Simulation summary

formula & symmetry & system & functional & mean screening shift of Rh 3d5/2 [eV] \\
\hline
orthorhombic BaRh intermetallic & Cmcm, #63 & element: Rh & r2SCAN meta-GGA & 0.18 \\